Computed values

[DFT-LDA] indium gallium aluminum antimonide (InGaAlSb3) [Cc, No. 9]: unit cell volume = 715.4 Å³, number of atoms in the cell = 24
[r²SCAN] Ni5Ir intermetallic [C2/m, No. 12]: volume of the conventional unit cell = 135.5 Å³, number of atoms in the cell = 12
[r²SCAN+D4] Rb4Ge(P2Se6)2 [Pca21]: cell volume = 2558 Å³, number of atoms in the cell = 84
[r²SCAN+rVV10] Cs2LaPrS4 [P2/m]: unit cell volume = 254.9 Å³, number of atoms in the cell = 8